First-principles data

| Compound | Symmetry | Method | Result |
|---|---|---|---|
| samarium hafnium nitride SmHfN2 | R-3m | PBEsol, quasi-harmonic to first order | mean linear thermal expansivity at 300 K calculated with the PBEsol functional 7.0 ppm/°C; average linear thermal expansion coefficient from 300 to 1000 K calculated with PBEsol 8.1 ppm/°C; mode-averaged Grüneisen parameter at 300 K calculated with the PBEsol functional 1.75; isochoric thermal pressure coefficient at 300 K calculated with the PBEsol functional 4.51 MPa/K |
| intermetallic DyRhBi | Pnma | PBEsol, quasi-harmonic to first order | mean linear thermal expansivity at 300 K calculated with the PBEsol functional 11.9 ppm/°C; average linear thermal expansion coefficient from 300 to 1000 K calculated with PBEsol 12.1 ppm/°C; mode-averaged Grüneisen parameter at 300 K calculated with the PBEsol functional 1.99; isochoric thermal pressure coefficient at 300 K calculated with the PBEsol functional 3.75 MPa/K |
| intermetallic Ag6ZnGa | Fm-3m | PBEsol, quasi-harmonic to first order | mean linear thermal expansivity at 300 K calculated with the PBEsol functional 20.4 ppm/°C; mode-averaged Grüneisen parameter at 300 K calculated with the PBEsol functional 2.73 |
| lithium magnesium mercury arsenide Li4Mg3HgAs4 | P-43m | PBEsol, quasi-harmonic to first order | mean linear thermal expansivity at 300 K calculated with the PBEsol functional 17.3 ppm/°C; average linear thermal expansion coefficient from 300 to 1000 K calculated with PBEsol 18.6 ppm/°C; mode-averaged Grüneisen parameter at 300 K calculated with the PBEsol functional 1.30 |
| filled skutterudite LaOs4Sb12 | - | PBEsol, quasi-harmonic to first order | mean linear thermal expansivity at 300 K calculated with the PBEsol functional 8.2 ppm/°C; average linear thermal expansion coefficient from 300 to 1000 K calculated with PBEsol 8.5 ppm/°C; mode-averaged Grüneisen parameter at 300 K calculated with the PBEsol functional 1.61; isochoric thermal pressure coefficient at 300 K calculated with the PBEsol functional 2.72 MPa/K |
| zinc-blende RuC | - | PBEsol, quasi-harmonic to first order | mean linear thermal expansivity at 300 K calculated with the PBEsol functional 2.1 ppm/°C; average linear thermal expansion coefficient from 300 to 1000 K calculated with PBEsol 3.3 ppm/°C; mode-averaged Grüneisen parameter at 300 K calculated with the PBEsol functional 0.66 |
| intermetallic DyMgCu4 | F-43m | PBEsol, quasi-harmonic to first order | mean linear thermal expansivity at 300 K calculated with the PBEsol functional 14.7 ppm/°C; average linear thermal expansion coefficient from 300 to 1000 K calculated with PBEsol 15.3 ppm/°C; mode-averaged Grüneisen parameter at 300 K calculated with the PBEsol functional 1.75; isochoric thermal pressure coefficient at 300 K calculated with the PBEsol functional 4.63 MPa/K |
| intermetallic BaAu4Cd2 | I4/mmm | PBEsol, quasi-harmonic to first order | mean linear thermal expansivity at 300 K calculated with the PBEsol functional 21.3 ppm/°C; mode-averaged Grüneisen parameter at 300 K calculated with the PBEsol functional 2.82; isochoric thermal pressure coefficient at 300 K calculated with the PBEsol functional 5.46 MPa/K |
| rock-salt LaSe | - | PBEsol, quasi-harmonic to first order | mean linear thermal expansivity at 300 K calculated with the PBEsol functional 10.2 ppm/°C; average linear thermal expansion coefficient from 300 to 1000 K calculated with PBEsol 10.6 ppm/°C; mode-averaged Grüneisen parameter at 300 K calculated with the PBEsol functional 1.55; isochoric thermal pressure coefficient at 300 K calculated with the PBEsol functional 2.31 MPa/K |
| intermetallic Th3NbInSn4 | Cmcm | PBEsol, quasi-harmonic to first order | mean linear thermal expansivity at 300 K calculated with the PBEsol functional 9.4 ppm/°C; average linear thermal expansion coefficient from 300 to 1000 K calculated with PBEsol 9.7 ppm/°C; mode-averaged Grüneisen parameter at 300 K calculated with the PBEsol functional 1.62 |
| Ti2CP | P63/mmc | PBEsol, quasi-harmonic to first order | mean linear thermal expansivity at 300 K calculated with the PBEsol functional 6.8 ppm/°C; average linear thermal expansion coefficient from 300 to 1000 K calculated with PBEsol 8.2 ppm/°C; mode-averaged Grüneisen parameter at 300 K calculated with the PBEsol functional 1.45 |
| In4Sb3Te | P-43m | PBEsol, quasi-harmonic to first order | mean linear thermal expansivity at 300 K calculated with the PBEsol functional 1.5 ppm/°C; average linear thermal expansion coefficient from 300 to 1000 K calculated with PBEsol 1.7 ppm/°C; mode-averaged Grüneisen parameter at 300 K calculated with the PBEsol functional 0.15; isochoric thermal pressure coefficient at 300 K calculated with the PBEsol functional 0.17 MPa/K |
| Lu3PS3 | Pm-3m | PBEsol, quasi-harmonic to first order | mean linear thermal expansivity at 300 K calculated with the PBEsol functional 9.4 ppm/°C; average linear thermal expansion coefficient from 300 to 1000 K calculated with PBEsol 9.9 ppm/°C; mode-averaged Grüneisen parameter at 300 K calculated with the PBEsol functional 1.36; isochoric thermal pressure coefficient at 300 K calculated with the PBEsol functional 2.40 MPa/K |
| CdIn | P4/mmm | PBEsol, quasi-harmonic to first order | mean linear thermal expansivity at 300 K calculated with the PBEsol functional 35.4 ppm/°C; mode-averaged Grüneisen parameter at 300 K calculated with the PBEsol functional 2.75; isochoric thermal pressure coefficient at 300 K calculated with the PBEsol functional 4.87 MPa/K |
| magnesium copper phosphide MgCu4P2 | P42/mnm | PBEsol, quasi-harmonic to first order | mean linear thermal expansivity at 300 K calculated with the PBEsol functional 16.8 ppm/°C; average linear thermal expansion coefficient from 300 to 1000 K calculated with PBEsol 17.7 ppm/°C; mode-averaged Grüneisen parameter at 300 K calculated with the PBEsol functional 2.11; isochoric thermal pressure coefficient at 300 K calculated with the PBEsol functional 6.06 MPa/K |
| intermetallic Ti2Ni5Pt | Cmcm | PBEsol, quasi-harmonic to first order | mean linear thermal expansivity at 300 K calculated with the PBEsol functional 9.4 ppm/°C; average linear thermal expansion coefficient from 300 to 1000 K calculated with PBEsol 10.1 ppm/°C; mode-averaged Grüneisen parameter at 300 K calculated with the PBEsol functional 1.93 |
| intermetallic LiCu3Zn2 | P-3m1 | PBEsol, quasi-harmonic to first order | mean linear thermal expansivity at 300 K calculated with the PBEsol functional 20.1 ppm/°C; mode-averaged Grüneisen parameter at 300 K calculated with the PBEsol functional 2.03; isochoric thermal pressure coefficient at 300 K calculated with the PBEsol functional 6.40 MPa/K |
| lithium silver bromide Li2AgBr3 | P-3m1 | PBEsol, quasi-harmonic to first order | mean linear thermal expansivity at 300 K calculated with the PBEsol functional 42.4 ppm/°C; mode-averaged Grüneisen parameter at 300 K calculated with the PBEsol functional 2.15; isochoric thermal pressure coefficient at 300 K calculated with the PBEsol functional 4.03 MPa/K |
| RbLuF4 | P21/m | PBEsol, quasi-harmonic to first order | mean linear thermal expansivity at 300 K calculated with the PBEsol functional 21.2 ppm/°C; mode-averaged Grüneisen parameter at 300 K calculated with the PBEsol functional 1.62; isochoric thermal pressure coefficient at 300 K calculated with the PBEsol functional 4.17 MPa/K |
| CoTi2S4 | Fd-3m | PBEsol, quasi-harmonic to first order | mean linear thermal expansivity at 300 K calculated with the PBEsol functional 7.3 ppm/°C; average linear thermal expansion coefficient from 300 to 1000 K calculated with PBEsol 8.4 ppm/°C; mode-averaged Grüneisen parameter at 300 K calculated with the PBEsol functional 1.00; isochoric thermal pressure coefficient at 300 K calculated with the PBEsol functional 2.26 MPa/K |
| PmErCl6 | P-6 | PBEsol, quasi-harmonic to first order | mean linear thermal expansivity at 300 K calculated with the PBEsol functional 20.6 ppm/°C; mode-averaged Grüneisen parameter at 300 K calculated with the PBEsol functional 1.40 |
| ZrMoP | P-62m | PBEsol, quasi-harmonic to first order | mean linear thermal expansivity at 300 K calculated with the PBEsol functional 6.5 ppm/°C; average linear thermal expansion coefficient from 300 to 1000 K calculated with PBEsol 7.1 ppm/°C; mode-averaged Grüneisen parameter at 300 K calculated with the PBEsol functional 1.72 |